DFT results

Crystal  Symmetry  System  Theory  Work function [eV]  measured
LaIrSn(10$\bar{1}$0) surface  P$\bar{6}$2m, #189  6.4 Å film  HSE06  2.44  -
BiTeSe$_{4}$  P$\bar{1}$, #2  nanosheet, 1 layer  r2SCAN-L  5.84  -
TaRu$_{7}$(0001) surface  P$\bar{6}$m2, #187  outermost layer TaRu$_{3}$, subsurface 4 Ru  r2SCAN  4.75  -
AlB2-type zirconium boride(10$\bar{1}$1) surface  P6/mmm, #191  10.8 Å film  HSE06  4.13  ZrB2 (P6/mmm): work function 3.67 eV (extrapolated to 0 K; increases linearly with temperature, thermionic emission)
ScHf$_{2}$N$_{3}$(10$\bar{1}$1) surface  P$\bar{3}$m1, #164  -  r2SCAN+rVV10  2.82  -
Ca$_{3}$Ni$_{4}$Si$_{4}$(110) surface  I$\bar{4}$3m, #217  outermost layer a half-occupied layer of Ca, subsurface Si  r2SCAN  2.92  -
Au3Al8  Cmmm  (150) surface  r2SCAN  4.18  -
GaSnTe(0001) surface  R$\bar{3}$m, #166  -  r2SCAN+rVV10  4.40  -
Ti$_{3}$ON(11$\bar{1}$) surface  C2/m, #12  -  r2SCAN  3.45  -
L10 CuAu(100) surface  P4/mmm, #123  outermost layer Cu, subsurface Au  r2SCAN  4.19  -
MnFe2AuN  P4/mmm  (100) surface, ending in MnFeN over FeAu  r2SCAN  4.00  -
BaLa$_{2}$Pt(11$\bar{2}$0) surface  R$\bar{3}$m, #166  4.2 Å film  optB88-vdW  1.68  -
Mn$_{3}$Ge$_{2}$(01$\bar{1}$2) surface  R$\bar{3}$m, #166  -  r2SCAN  4.30  -
ScRe$_{2}$O$_{6}$(11$\bar{1}$) surface  P2$_{1}$/c, #14  outermost layer O, subsurface 2 O  r2SCAN  5.47  -
Sr$_{2}$F$_{5}$(010) surface  Ibam, #72  -  r2SCAN  8.33  -
B20 iron monogermanide(110) surface  P2$_{1}$3, #198  outermost layer Ge, subsurface Ge and Fe  r2SCAN  4.87  -
Cu$_{2}$MgGeTe$_{4}$(110) surface  I$\bar{4}$2m, #121  outermost layer Te, subsurface 2 Cu  r2SCAN+rVV10  5.37  -
HoV$_{6}$Sn$_{6}$(0001) surface  P6/mmm, #191  -  r2SCAN  4.97  -
Sr$_{4}$RhAg(010) surface  C2/c, #15  14.4 Å film  r2SCAN+D3(BJ)-ATM  2.64  -
CaMgLa2  P4mm  (110) surface, 13.0 Å film  HSE06  2.82  -
Y$_{2}$Zr$_{2}$N$_{3}$(31$\bar{1}$) surface  C2/m, #12  -  r2SCAN  2.94  -
PtAgBi$_{6}$(11$\bar{2}$0) surface  R$\bar{3}$, #148  7.0 Å film  MGGAC  4.14  -
Ba$_{6}$NiCu(11$\bar{2}$0) surface  P$\bar{3}$1c, #163  7.6 Å film  BLYP  0.56  -
Sc$_{2}$TiN$_{3}$(10$\bar{1}$) surface  C2/m, #12  -  r2SCAN  2.39  -
molybdenum mononitride(110) surface  Pm$\bar{3}$m, #221  -  r2SCAN  4.09  MoN (phase not stated): work function 5.33 eV (capacitor top electrode material)
NiRuSbTe$_{3}$(100) surface  P2$_{1}$, #4  -  r2SCAN  4.87  -
Ag2ZnSnTe3S  Cm  (010) surface, ending in half a plane of Ag over Te  r2SCAN+rVV10  5.49  -
HfCuSi$_{2}$(100) surface  P4/nmm, #129  5.5 Å film  HSE06  4.38  -
YMg2Co  P-1  (010) surface, ending in Y over MgCo  r2SCAN  3.22  -
YPdAuIn(110) surface  F$\bar{4}$3m, #216  9.6 Å film  HSE06  3.55  -
Au$_{8}$Al(101) surface  I4/mmm, #139  7.2 Å film  PBEsol  5.07  -
lacunar spinel AlV$_{4}$S$_{8}$(100) surface  F$\bar{4}$3m, #216  outermost layer 4 S, subsurface 2 V  r2SCAN  5.07  -